* CuHg2AlTe4 [I-42m]: DFT-HSE06 total magnetic moment per formula unit 0.00 μB
* Nb2O3 [Pbcn]: DFT-r2SCAN magnetic moment 0.00 μB per formula unit
* Ni8Co2Mn [No. 12]: DFT-r2SCAN magnetic moment 13.03 μB per formula unit
* LaI2 (lanthanum diiodide) [No. 164]: r2SCAN+rVV10 total spin moment 0.00 μB per formula unit
* Bi4Ni3U3 [No. 220]: DFT-r2SCAN (remark: the magnetic order is undecided) total spin moment per formula unit 0.00 μB
* Rb2CuCl4 (rubidium tetrachlorocuprate) [No. 64]: r2SCAN+rVV10 total magnetic moment 1.00 μB per formula unit
* CaCu5-type Co5Y: DFT-r2SCAN total magnetic moment 7.90 μB per formula unit
* SnCoMn [No. 194]: DFT-PBEsol total magnetic moment per formula unit 3.40 μB
* CrTa2B6 [No. 191]: DFT-r2SCAN net magnetic moment 2.4 μB per formula unit
* TmPt9Sb2 [P-3m1]: DFT-r2SCAN (remark: 4f moments left out) net moment per formula unit 0.00 μB
* PbVCs2Br6 [No. 225]: LAK (remark: other calculations of this phase find no net moment) net moment 3.0 μB per formula unit
* CuBiO3 [No. 161]: r2SCAN+U net moment 0.00 μB per formula unit
* L12 Mg3In [Pm-3m]: DFT-r2SCAN total magnetic moment 0.00 μB/formula unit
* HfGe4O10 [No. 60]: DFT-r2SCAN magnetic moment per formula unit 0.00 μB
* NbInBiTe5 [No. 186]: r2SCAN+rVV10 (remark: the magnetic order is undecided) magnetic moment per formula unit 1.00 μB
* Mn3NiLi3O8 [No. 2]: r2SCAN+U total magnetic moment 8.00 μB per formula unit
* Be2SeS [No. 115]: DFT-r2SCAN net magnetic moment 0.00 μB/formula unit
* GeSiH3 [No. 12]: r2SCAN+rVV10 total magnetic moment per formula unit 0.00 μB
* Ni5PtFeMn [No. 47]: DFT (LDA) (remark: another spin order may be lower) total spin moment 9.27 μB per formula unit
* Ca4ZnO5 [I4/m]: DFT-r2SCAN net moment 0.00 μB per formula unit
* HoRhSn [P-62m]: DFT-PBE (remark: 4f moments left out) magnetic moment 0.00 μB/formula unit
* CuTiF6 (copper(II) hexafluorotitanate) [No. 123]: DFT-r2SCAN total spin moment 0.00 μB/formula unit
* BiLu3O6 [No. 148]: DFT-r2SCAN magnetic moment 0.00 μB per formula unit
* VTaN2 [No. 123]: WC (remark: another spin order may be lower) total magnetic moment 0.74 μB/formula unit